First-principles data

r2SCAN gives In2SnBi2 (C2/m) a lowest Γ-point phonon frequency excluding acoustic modes (imaginary reported as negative) of 17.03 cm⁻¹. PET-OMat-S (machine-learned potential) predicts that Ca6TiS8 (Fm-3m) has a lowest Γ-point phonon frequency excluding acoustic modes (imaginary reported as negative) of 102.7 cm⁻¹. PBEsol+D4 predicts that RbKMgH4 (I4mm) (P = 15 GPa) has a lowest Γ-point phonon frequency excluding acoustic modes (imaginary reported as negative) of 118.8 cm⁻¹, a relative permittivity εr (electronic contribution, averaged over directions) of 3.740, a n∞ (orientational average) of 1.934 and a signed birefringence (nε − nω) of -0.018. HSE06+D3 predicts that HfRuI6 (P-31m) (+0.75% biaxial strain in the (0001) plane) has a lowest Γ-point phonon frequency excluding acoustic modes (imaginary reported as negative) of -32.89 cm⁻¹. PBEsol gives IrPtAl4 (C2/m) a lowest Γ-point phonon frequency excluding acoustic modes (imaginary reported as negative) of 34.21 cm⁻¹, a dimensionless electron–phonon coupling λel-ph of 0.797 and an electron mean free path (EMFP) at 300 K of 6.609 nm. HSE12 gives RbNa2Sc3Te6 (Cm) a lowest Γ-point phonon frequency excluding acoustic modes (imaginary reported as negative) of 65.28 cm⁻¹. PBEsol gives Na2TeO4 (I4/mmm) a lowest Γ-point phonon frequency excluding acoustic modes (imaginary reported as negative) of 49.74 cm⁻¹, a relative permittivity εr (electronic contribution, averaged over directions) of 3.477, a n∞ (orientational average) of 1.865 and a signed birefringence (nε − nω) of -0.147. PET-MAD-S 1.6+D3(BJ) (machine-learned potential) gives NaBiSeTe (R3m) a lowest Γ-point phonon frequency excluding acoustic modes (imaginary reported as negative) of 68.07 cm⁻¹.